We ran r²SCAN+rVV10 on glassy In₂₄.₂Zn₁₉.₈O₅₆ (remark: a learned potential made the glass) and found that its vibrational entropy at 300 K is 2.80 k_B per atom and its zero point energy EZP is 58.1 meV per atom.
We ran r²SCAN+rVV10 on glassy germanium-silicon-selenium (25 at.% Ge, 11 at.% Si and 64 at.% Se) (remark: a learned potential made the glass) and found that its vibrational entropy at 300 K is 4.57 k_B per atom and its zero point energy EZP is 32.0 meV per atom.
When glassy silicon (ρ = 2.332 g/cm³) is calculated with r²SCAN+rVV10 (remark: a learned potential made the glass), the vibrational entropy at 300 K is 2.48 k_B per atom and the zero point energy EZP is 58.9 meV per atom.
We ran r²SCAN+rVV10 on amorphous As33S39Se28 (remark: a learned potential made the glass) and found that its vibrational entropy at 300 K is 4.50 k_B per atom and its zero point energy EZP is 33.1 meV per atom.
We ran r²SCAN+rVV10 on glassy Bi₁₅.₈Ge₁.₈Te₁₈.₃O₆₄ (remark: a learned potential made the glass) and found that its vibrational entropy at 300 K is 3.22 k_B per atom and its zero point energy EZP is 56.6 meV per atom.
When melt-quenched amorphous iron-cobalt-tantalum-boron (49 at.% Fe, 27 at.% Co, 18 at.% Ta and 6 at.% B) is calculated with r2SCAN meta-GGA (remark: a learned potential made the glass), the vibrational entropy at 300 K is 3.68 k_B per atom and the zero point energy EZP is 37.5 meV per atom.
When glassy Si₃₇.₅O₃₇.₅N₂₅ is calculated with r²SCAN+rVV10 (remark: a learned potential made the glass), the vibrational entropy at 300 K is 1.41 k_B per atom and the zero point energy EZP is 108 meV per atom.
When glassy Al₂₂Hf₁₁.₄La₅.₉O₅₂.₈N₇.₉ is calculated with r²SCAN+rVV10 (remark: a learned potential made the glass), the vibrational entropy at 300 K is 2.10 k_B per atom and the zero point energy EZP is 77.3 meV per atom.
We ran r2SCAN meta-GGA on melt-quenched amorphous iron-cobalt-molybdenum-tantalum (42 at.% Fe, 31 at.% Co, 15 at.% Mo and 12 at.% Ta) (remark: a learned potential made the glass; some cells are partly ordered) and found that its vibrational entropy at 300 K is 3.82 k_B per atom and its zero point energy EZP is 33.9 meV per atom.
When melt-quenched amorphous cobalt-iron-zirconium-boron (57 at.% Co, 28 at.% Fe, 7 at.% Zr and 8 at.% B) is calculated with r2SCAN meta-GGA (remark: a learned potential made the glass), the vibrational entropy at 300 K is 3.48 k_B per atom and the zero point energy EZP is 39.7 meV per atom.
When amorphous B66Al24Ba10 oxide is calculated with r²SCAN+rVV10 (remark: a learned potential made the glass), the vibrational entropy at 300 K is 1.76 k_B per atom and the zero point energy EZP is 114 meV per atom.
When glassy molybdenum-tungsten-nitrogen (47 at.% Mo, 20 at.% W and 33 at.% N) is calculated with r2SCAN meta-GGA (remark: a learned potential made the glass), the vibrational entropy at 300 K is 3.03 k_B per atom and the zero point energy EZP is 53.9 meV per atom.
We ran r²SCAN+rVV10 on amorphous Hf85Zr15 oxide (remark: a learned potential made the glass) and found that its vibrational entropy at 300 K is 2.41 k_B per atom and its zero point energy EZP is 67.7 meV per atom.
When glassy Zr₂₆.₅Zn₁₀.₃O₆₃.₂ is calculated with r²SCAN+rVV10 (remark: a learned potential made the glass), the vibrational entropy at 300 K is 2.38 k_B per atom and the zero point energy EZP is 65.6 meV per atom.
We ran r²SCAN+rVV10 on glassy Al₃₆.₁Si₅.₃Hf₂.₆O₂₈N₂₈ (remark: a learned potential made the glass) and found that its vibrational entropy at 300 K is 1.53 k_B per atom and its zero point energy EZP is 93.4 meV per atom.
When glassy silicon-antimony-tellurium (13 at.% Si, 51 at.% Sb and 36 at.% Te) is calculated with r²SCAN+rVV10 (remark: a learned potential made the glass), the vibrational entropy at 300 K is 5.51 k_B per atom and the zero point energy EZP is 22.7 meV per atom.
When glassy Ta₁₃.₇Ti₇.₄W₇.₄O₇₁.₄ is calculated with r²SCAN+rVV10 (remark: a learned potential made the glass), the vibrational entropy at 300 K is 2.42 k_B per atom and the zero point energy EZP is 73.4 meV per atom.
We ran r²SCAN+rVV10 on glassy Y₁₅.₁Hf₁₂Zr₁₁.₆O₄₃.₄N₁₇.₇ (remark: a learned potential made the glass) and found that its vibrational entropy at 300 K is 2.48 k_B per atom and its zero point energy EZP is 64.4 meV per atom.
We ran r²SCAN+rVV10 on glassy silicon-nitrogen-oxygen-hydrogen (68 at.% Si, 8 at.% N, 10 at.% O and 14 at.% H, ρ = 2.371 g/cm³) (remark: a learned potential made the glass) and found that its vibrational entropy at 300 K is 1.97 k_B per atom and its zero point energy EZP is 93.7 meV per atom.
When glassy Al₂₉.₆Hf₉.₉O₅₃.₃N₇.₃ is calculated with r²SCAN+rVV10 (remark: a learned potential made the glass), the vibrational entropy at 300 K is 1.78 k_B per atom and the zero point energy EZP is 85.0 meV per atom.
When glassy silver-antimony-selenium (7 at.% Ag, 35 at.% Sb and 58 at.% Se) is calculated with r²SCAN+rVV10 (remark: a learned potential made the glass), the vibrational entropy at 300 K is 5.48 k_B per atom and the zero point energy EZP is 21.2 meV per atom.
We ran r²SCAN+rVV10 on glassy In₃₀.₄Ga₆.₇Sn₂.₄O₆₀.₅ (remark: a learned potential made the glass) and found that its vibrational entropy at 300 K is 2.62 k_B per atom and its zero point energy EZP is 62.1 meV per atom.
We ran r²SCAN+rVV10 on glassy Si₂₂.₉Y₁₄.₆O₅₁.₈N₁₀.₆ (remark: a learned potential made the glass) and found that its vibrational entropy at 300 K is 1.92 k_B per atom and its zero point energy EZP is 89.4 meV per atom.
We ran r²SCAN+rVV10 on glassy Si₁₉.₃B₇.₂Zn₇.₂K₆.₄O₅₉.₈ (remark: a learned potential made the glass; the cells have voids) and found that its vibrational entropy at 300 K is 2.16 k_B per atom and its zero point energy EZP is 95.2 meV per atom.